NpC6 [P4/mmm]
functional: PBEsol+SOC
remark: not the ground state
magnetic moment: 0.00 μB per atom